Simulation summary

CoMn<sub>2</sub>Ge<sub>2</sub> (Pmma) was studied in DFT (r2SCAN), where its energy above competing phases equals 34 meV/atom and its states at Fermi level equals 0.42 per eV per atom.
Cu2AgSn (P-6m2) was studied in DFT-PBE, where its volume equals 18.3 Å³/atom.
Within r²SCAN+rVV10, LuRbO<sub>2</sub> (R-3m) is found to have a density of 7.58 g/cm³, an energy above competing phases of -122 meV/atom and a cohesive energy of 5.80 eV/atom. Experiment gives it a density of 7.6 g/cm³.
A neutral Te antisite on the Sb site (Te<sub>Sb</sub>) (site 3 of 6) in Sb<sub>2</sub>STe<sub>2</sub> (P1) (30-atom supercell) was studied in r²SCAN+D3(BJ), where its calculated gap between filled and empty levels equals 0.000 eV.
BiCs<sub>2</sub>H (Cmcm) was studied in DFT (r2SCAN), where its calculated Kane energy of the transition across the least direct gap equals 0.61 eV and its calculated height of the onset of absorption above the band gap equals 0.63 eV.
Within at 0 K, r²SCAN, ZnSrSiSe<sub>4</sub> (Ama2) is found to have a largest clamped Pockels coefficient r of 2.56 pm/V, a largest clamped n³r of 31.5 pm/V and a clamped n³r over the permittivity along the field in the best direction of 3.66 pm/V.
AlInN<sub>2</sub> (P3m1) was studied in CHGNet 0.3.0+D3(BJ) (machine-learned potential), where its volume equals 13.0 Å³/atom.
VAg<sub>3</sub>Se<sub>4</sub> (I-43m) was studied in DFT-PBEsol, where its lowest optical phonon at the zone centre (negative if imaginary) equals -25.30 cm⁻¹.
TaTe<sub>2</sub> (P6<sub>3</sub>/mmc) was studied in DFT (LDA), where its net moment equals 0.00 μB/atom.
Within DFT (r2SCAN), MnFeSe2 (I-42d) is found to have a volume of 23.6 Å³/atom.
Within DFT-PBEsol, θ-TaN is found to have a lowest optical phonon at the zone centre (negative if imaginary) of 532.6 cm⁻¹.
Within DFT (r2SCAN), Cu<sub>2</sub>TaTi (Pmmm) (remark: without LO-TO splitting) is found to have a top optical phonon of 280 cm-1.
Sc2UHfN4 (I4/mmm) was studied in DFT (r2SCAN), where its volume equals 12.3 Å³/atom.
CuTe<sub>2</sub>Cl (P2<sub>1</sub>/c) was studied in hybrid DFT (HSE06), where its calculated least direct gap equals 1.61 eV.
Within r²SCAN+rVV10, RaLiPo<sub>3</sub> (Cmcm) is found to have a density of 7.97 g/cm³, an energy above competing phases of 29 meV/atom, a cohesive energy of 3.11 eV/atom and a states at Fermi level of 0.15 per eV per atom.
Within PBE+D3(BJ), a 2D form of GaInSe<sub>2</sub> (bilayer, 0° twist, Se atop Ga) is found to have a calculated smallest direct gap of 1.085 eV.
Ta<sub>2</sub>Ti (Cmcm) was studied in DFT (LDA), where its volume equals 16.7 Å³/atom.
Mn<sub>4</sub>Sr<sub>4</sub>O<sub>11</sub> (Amm2) was studied in DFT-PBEsol, where its largest atomic moment equals 2.50 μB, its magnetisation equals 0.00 T and its lead of parallel spins over the best other order equals -254 meV per magnetic atom.
Within MACE-MPA-0 (machine-learned potential), ScInN2 (P4/nmm) is found to have a lowest optical phonon at the zone centre (negative if imaginary) of 103.1 cm⁻¹.
Within DFT (r2SCAN), SnTiRh<sub>2</sub> (I4/mmm) is found to have a net moment of 0.00 μB/atom.
ThBaO<sub>3</sub> (I4/mcm) was studied in DFT (r2SCAN), where its calculated least direct gap equals 4.08 eV.
Within optB88-vdW, Zn3TlPAs2 (P-6m2) (-1% biaxial strain in the (0001) plane) is found to have a calculated band gap of 0.00 eV.
Within r²SCAN+U+rVV10, CoRbO<sub>2</sub> (P4/nmm) is found to have a largest atomic moment of 2.68 μB and a magnetisation of 0.00 T.
Al<sub>5</sub>Ir<sub>2</sub>Ce (Immm) was studied in DFT (r2SCAN), where its energy of formation equals -0.84 eV/atom.
Within r²SCAN+rVV10, CuSrN (Cmcm) is found to have a density of 4.80 g/cm³ and a cohesive energy of 4.15 eV/atom.
δ-HfN ((001) biaxial strain, ε = +3%) was studied in DFT-PBE, where its lowest optical phonon at the zone centre (negative if imaginary) equals 403.1 cm⁻¹.
Bi<sub>3</sub>Ba<sub>2</sub>K<sub>3</sub> (I-42m) (temperature: 300) was studied in r²SCAN+rVV10, where its share of the heat-carrying phonons' scattering that is by four-phonon collisions at 300 K by the Boltzmann equation in r2SCAN equals 23 % and its free path beyond which half of the heat is carried at 300 K by the Boltzmann equation in r2SCAN equals 19.2 nm.
PbHgI4 (Cm) was studied in r²SCAN+rVV10, where its density equals 6.10 g/cm³.
Within DFT-PBEsol, MgKP (P4/nmm) is found to have an elastic constant C44 of 15.49 GPa, a highest zone-centre vibration of the computed cell of 341.7 cm⁻¹, a Poisson's ratio (Hill average) of 0.227, a longitudinal speed of sound in a polycrystal of 5.357 km/s, a transverse speed of sound in a polycrystal of 3.183 km/s and an elastic Debye temperature of 361.2 K.
CuEr3SiS7 (P63) was studied in r²SCAN+rVV10, where its energy of formation equals -1.78 eV/atom.
Ta<sub>2</sub>PdS<sub>6</sub> (C2/m) was studied in r²SCAN+rVV10, where its net moment equals 0.00 μB/atom.
rock-salt NaH ((001) biaxial strain, ε = +0.5%) was studied in DFT-PBEsol, where its static permittivity equals 9.8.